orthorhombic Fe₂Co₃MnNi₂ (space group Cmmm) | LDA (remark: not the ground state; doubtful) | unit cell volume (Z = 2) 161.5 Å³ | volume per atom 10.10 Å³
CsRbHOI (space group Cm) | r2SCAN | unit cell volume 330.1 Å³ | number of formula units Z 2 | volume per atom 33.01 Å³
rhombohedral InGaAs₂ (space group R3m) | LDA | cell volume (hexagonal axes) 598.0 Å³ | number of formula units Z 6
rhombohedral RbTl₂YI₆ (space group R3) | r2SCAN+rVV10 | unit cell volume (hexagonal axes) 1394 Å³ | number of formula units Z 3 | volume per atom 46.48 Å³
rhombohedral PbHfO₃ (space group R3m) | WC | unit cell volume (hexagonal axes) 212.0 Å³ | number of formula units Z 3
Sc2MoC2 (space group C2/c) | r2SCAN+SOC | unit cell volume 280.9 Å³ | number of formula units Z 4
Cs2HgSe2 (space group C2/m) | PBEsol | cell volume V 421.8 Å³ | number of formula units Z 2
tetragonal KBiTi₂O₆ (space group I4̄2m) | PBEsol | volume of the conventional unit cell 233.3 Å³ | number of atoms in the cell 20
orthorhombic CaPd₂Al (space group Pmmn) | N12 | cell volume V 152.3 Å³ | number of formula units Z 2
trigonal Na₂PbS₂ (space group P3̄m1) | PBEsol | volume of the unit cell (5 atoms) 119.6 Å³
tetragonal CrAg₃ (space group I4/mmm) | PBEsol | cell volume 261.6 Å³ | number of atoms in the cell 16 | volume per atom 16.35 Å³
monoclinic Pb₆S₅Se (space group C2/m) | PBEsol | unit cell volume (24 atoms) 627.7 Å³ | volume per atom 26.16 Å³
K3O4F (space group I4/mmm) | HSE06 | cell volume V (Z = 2) 282.7 Å³
rhombohedral Ca₆La₁₄Sn₇GeO₄₂ (space group R3) | HSE06 | unit-cell volume (hexagonal axes) 3043 Å³ | number of formula units Z 3 | volume per atom 14.49 Å³
orthorhombic OF₂ (space group Aea2) | r2SCAN0 | volume of the conventional unit cell 189.4 Å³ | number of formula units Z 4
orthorhombic Al₃GaSb₂As₂ (space group Pmm2) | SevenNet-l3i5 (machine-learned potential) | unit cell volume 216.6 Å³ | number of formula units Z 1
orthorhombic Fe₅CoAl₆ (space group Cmmm) | r2SCAN | unit-cell volume 285.1 Å³ | number of formula units Z 2
cubic Li₂MgHg (space group Fm3̄m) | MS2 | volume of the conventional unit cell 276.7 Å³ | number of formula units Z 4
trigonal PtS₂ (space group P3̄m1) | GFN1-xTB (tight binding) | cell volume 48.44 Å³ | number of formula units Z 1
monoclinic Cd₂Pb₂AsP₂Sb (space group C2) | SCAN+rVV10 | conventional cell volume (16 atoms) 467.8 Å³
TlAsP2S6 (space group P21) | MACE-MPA-0 (machine-learned potential) | unit-cell volume (Z = 2) 529.0 Å³
CsSbTeO6 (space group P312) | r2SCAN | cell volume 164.1 Å³ | number of atoms in the cell 9
monoclinic ScYTl₂Te₃S (space group Pm) | PET-MAD-S 1.6 (machine-learned potential) | unit-cell volume (Z = 1) 251.6 Å³
CH3O2N (space group P-1) | r2SCAN+D4 | cell volume V 124.9 Å³ | number of formula units Z 2 | volume per atom 8.920 Å³
monoclinic Gd₄O₅ (space group C2) | r2SCAN | volume of the unit cell (72 atoms) 1250 Å³
orthorhombic Na₂LiScP₂ (space group Ibam) | HSEsol | unit cell volume 509.5 Å³ | number of formula units Z 4 | volume per atom 21.23 Å³
tetragonal PdCu₂Al₃ (space group P4/mmm) | r2SCAN | unit cell volume 80.14 Å³ | number of formula units Z 1
monoclinic In₅P₃As₂ (space group C2) | SCAN+rVV10 | cell volume 527.4 Å³ | number of formula units Z 2 | volume per atom 26.37 Å³
tetragonal Si₇C₆ (space group P4̄m2) | r2SCAN | unit cell volume 580.8 Å³ | number of formula units Z 4
Ba2TaSnO6 (space group P4/mmm) | PBE | volume of the conventional unit cell (10 atoms) 154.3 Å³
trigonal BaCd₂P₂ (space group P3̄m1) | PET-OMAD-S (machine-learned potential) | volume of the unit cell 123.8 Å³ | number of formula units Z 1
PdZr8As4Te8 (space group R-3m) | r2SCAN | unit cell volume (hexagonal axes, 63 atoms) 1594 Å³ | volume per atom 25.30 Å³